Simulation summary

With MACE-MPA-0 (machine-learned potential), we obtain for CrFe2Rh (I4/mmm) a c44 of 122.8 GPa, a Poisson's ratio (Voigt–Reuss–Hill average) of 0.259, a longitudinal sound velocity v_l (polycrystalline) of 5.449 km/s, a transverse acoustic velocity v_T in polycrystalline form of 3.109 km/s and an elastic Debye temperature θ_D of 443.8 K. Calculations on Li2Rb2STe (P4mm) with DFT-PBEsol yield a c44 of 10.95 GPa, a Poisson's ratio (Voigt–Reuss–Hill average) of 0.251, a longitudinal sound velocity v_l (polycrystalline) of 3.421 km/s, a transverse acoustic velocity v_T in polycrystalline form of 1.973 km/s and an elastic Debye temperature θ_D of 217.1 K.